Calculated properties

Q: What does r²SCAN give for Zr₃Nb₂Sn₂As [I4/m]?
A: The volume of the conventional unit cell (Z = 4) is 640.6 Å³.

Task: estimate the GGA-PBEsol result for CsVO3 [Pbcm].
Answer: unit-cell volume 380.0 Å³, number of atoms in the cell 20 and volume per atom 19.00 Å³

Task: estimate the GGA-PBE result for fluorite zirconium oxide.
Answer: unit cell volume (Z = 4) 134.1 Å³

Task: estimate the PET-OMAD-S (machine-learned potential) result for wolframite-type MgMoO4 [P2/c].
Answer: cell volume 130.6 Å³ and number of atoms in the cell 12

Task: estimate the r²SCAN result for ordered RbAgSe₀.₅Te₀.₅ [P-6m2].
Answer: volume of the conventional unit cell (6 atoms) 192.9 Å³

Task: estimate the LDA result for Ga₂InAs₂Sb [P3m1].
Answer: conventional cell volume 308.5 Å³, number of atoms in the cell 12 and volume per atom 25.71 Å³

Task: estimate the GGA-PBE result for FeSb2 [Pnnm].
Answer: cell volume V 122.0 Å³ and number of formula units Z 2

Task: estimate the r²SCAN+U result for MnSc₂NpO₈ [Cmmm].
Answer: unit cell volume (Z = 2) 283.9 Å³ and volume per atom 11.83 Å³

Q: What does GGA-PBE give for CoRh₂Al₃ [P-3m1]?
A: The volume of the conventional unit cell is 77.64 Å³ and the number of formula units Z is 1.

Q: What does r²SCAN give for Y₃Ni₂Be₃Si₃ [Imm2]?
A: The unit cell volume (Z = 2) is 349.8 Å³.

Q: What does PET-OMAD-S (machine-learned potential) give for TaAg3 [Pm-3m]?
A: The volume of the conventional unit cell is 67.87 Å³ and the number of formula units Z is 1.

Q: What does r²SCAN give for SrGePN₃ [C2]?
A: The volume of the unit cell is 324.0 Å³, the number of atoms in the cell is 24 and the volume per atom is 13.50 Å³.